DFT results

[GW (G₀W₀@PBE)] hexagonal MoP, +0.5% biaxial strain in the (0001) plane: near-Fermi-level density of states (DOS, window half-width ≈ 0.2 eV) = 0.419 states/eV per atom, mean Fermi speed = 6.110 10⁵ m/s
[vdW-DF-cx] Al1 Mo2 (space group P6_3/mmc): near-Fermi-level density of states (DOS, window half-width ≈ 0.2 eV) = 0.825 states/eV per atom